Calculated properties

| formula | symmetry | functional | result |
|---|---|---|---|
| CoMo₃ | Cmmm, No. 65 | r²SCAN | volume of the conventional unit cell 113.8 Å³; number of formula units Z 2 |
| Ta2O5 | Pmmn | GGA-PBE | unit cell volume 194.2 Å³; number of atoms in the cell 14 |
| C₄NbTi₇ | R3m, No. 160 | SevenNet-l3i5 (machine-learned potential) | cell volume (hexagonal axes, Z = 3) 485.9 Å³; volume per atom 13.50 Å³ |
| BaGa₂In₂SrZn₄ | Amm2, No. 38 | PET-OMat-S (machine-learned potential) | unit cell volume 477.8 Å³; number of formula units Z 2 |